Computed values

lanthanum hexaferrite (LaFe12O19) (space group P63/mmc, No. 194) was studied in r²SCAN+U, where its magnetic polarization J equals 0.64 T.

Co3Pt (space group P4/mmm, No. 123) was studied in r2SCAN, where its magnetic polarization J equals 1.48 T and its electron spin polarisation at ε_F equals -64 %. In the lab, Co3Pt (hexagonal, P63/mmc) shows a saturation magnetisation of 1.382 T.

Within r2SCAN, CrPd14Ge (space group P4/mmm, No. 123) is found to have a magnetic polarization J of 0.15 T and an electron spin polarisation at ε_F of 24 %.

Within r²SCAN+U, GdVF6 (space group Fm-3m, No. 225) is found to have a magnetic polarization J of 0.41 T.

Ba4CePu3O12 (space group Cm) was studied in r²SCAN+U, where its magnetic polarization J equals 0.41 T.

MoPd3Pt12 (space group P4/mmm, No. 123) was studied in r2SCAN, where its magnetic polarization J equals 0.042 T and its electron spin polarisation at ε_F equals -17 %.

YSc2Ir (space group Pnma, No. 62) was studied in r2SCAN, where its magnetic polarization J equals 0.034 T and its electron spin polarisation at ε_F equals -11 %.

Within r²SCAN+U, Ra2YCo3O7 (space group P2/m, No. 10) is found to have a magnetic polarization J of 0.16 T and an electron spin polarisation at ε_F of 36 %.

Within r2SCAN, Li3PaPu2S6 (space group C2/m) is found to have a magnetic polarization J of 0.54 T and an electron spin polarisation at ε_F of 100 %.

CeAuGe (space group P63/mmc) was studied in r2SCAN, where its magnetic polarization J equals 0.17 T and its electron spin polarisation at ε_F equals 75 %.

NaTcH2Cl8 (space group C2/m) was studied in r²SCAN+rVV10, where its magnetic polarization J equals 0.088 T and its electron spin polarisation at ε_F equals 100 %.

Within r2SCAN, BaCuPu2N4 (space group Cmcm) is found to have a magnetic polarization J of 0.67 T and an electron spin polarisation at ε_F of 100 %.